Calculated properties

| Formula | Symmetry | Method | Result |
|---|---|---|---|
| CuMgP2O7 | P2_1/c, no. 14 | DFT (r2SCAN) | electron density-of-states effective mass 23 m0; 300 K effective density of conduction-band states NC 2.8e+21 cm^-3; gap to the next-higher conduction band in the same spin channel 0.00 eV; mh* 33 m0; hole density-of-states effective mass 15 m0; effective density of states in the valence band at 300 K 1.4e+21 cm^-3 |
| UHCl6 | P-1, no. 2 | r2SCAN+rVV10 | electron density-of-states effective mass 11 m0; 300 K effective density of conduction-band states NC 9.4e+20 cm^-3; gap to the next-higher conduction band in the same spin channel 0.09 eV; energy offset to the CBM of the other spin channel 0.34 eV; hole density-of-states effective mass 28 m0; effective density of states in the valence band at 300 K 3.8e+21 cm^-3 |